Compound	Space group	Functional	Result
Sr₃HfSn₂O₉	P4/mmm, #123	SevenNet-l3i5 (machine-learned potential)	unit cell volume (Z = 1) 210.1 Å³
ReMoO6	P4212	MACE-MPA-0 (machine-learned potential)	conventional cell volume 222.5 Å³; number of atoms in the cell 16
GaPO₄	I4̄, #82	PET-OMAD-S+D3(BJ) (machine-learned potential)	unit-cell volume (Z = 2) 172.2 Å³
AgTe₅	Cmcm, #63	r2SCAN+rVV10	volume of the unit cell 707.3 Å³; number of formula units Z 4
SrRh6As4	P-6m2	r2SCAN	volume of the unit cell 174.2 Å³; number of formula units Z 1
Sc₂AlN₃	P3̄m1, #164	PET-OMAD-S+D3(BJ) (machine-learned potential)	cell volume 59.74 Å³; number of formula units Z 1
CsAgH2I4	I422	r2SCAN	unit cell volume (Z = 2) 551.2 Å³
LiMgCdIn	Pmn2₁, #31	r2SCAN	volume of the unit cell 163.0 Å³; number of atoms in the cell 8; volume per atom 20.37 Å³
NbPd2Zn	I4/mmm	MACE-MPA-0 (machine-learned potential)	cell volume (Z = 2) 124.4 Å³
Tl2CdTiTe4	I-42m	r2SCAN+rVV10	cell volume V (16 atoms) 511.7 Å³
Cu7PtIn	Imm2	PBEsol	unit cell volume (Z = 2) 231.5 Å³
Zr₂PdSi₂	P4/mbm, #127	PBEsol	unit-cell volume (10 atoms) 165.9 Å³
MgAgZn	P-6m2	HSE06	unit-cell volume 53.69 Å³; number of formula units Z 1
Si5O9Te	P21	r2SCAN	cell volume V 488.1 Å³; number of atoms in the cell 30; volume per atom 16.27 Å³
LiSrBi	P63/mmc	r2SCAN	volume of the conventional unit cell 177.7 Å³; number of formula units Z 2
Ta₄Pt₅Pd	P4/mmm, #123	PBEsol+SOC	unit cell volume (10 atoms) 156.7 Å³